Calculated properties

r2SCAN+U predicts that NaCuNi2F8 [Cmmm] has a magnetic moment of 0.00 μB per atom.
r2SCAN+U+rVV10 predicts that CsCdCrCl6 (cesium cadmium chromium chloride) [P312, trigonal] has a magnetic moment of 0.00 μB per atom.
r²SCAN gives Zr2Ti3Ge4 (zirconium titanium germanide) [Pnma, orthorhombic] a magnetic moment of 0.00 μB per atom.
r2SCAN+rVV10 predicts that Cu4SO4Te [P213, cubic] has a magnetic moment of 0.00 μB per atom.
r²SCAN predicts that intermetallic VFe4Ga [C2/m, monoclinic] has a magnetic moment of 1.34 μB per atom.
r²SCAN predicts that the (110) surface of MoMn2Al [Fm-3m] (6.2 Å film) (remark: doubtful) has a magnetic moment of 1.55 μB per atom.
r²SCAN predicts that intermetallic NiPd9Sn2 [P4/mmm, tetragonal] has a magnetic moment of 0.18 μB per atom.
r2SCAN+rVV10 predicts that Na2CdIrCl8 (sodium cadmium iridium chloride) [P2/m, monoclinic] has a magnetic moment of 0.00 μB per atom.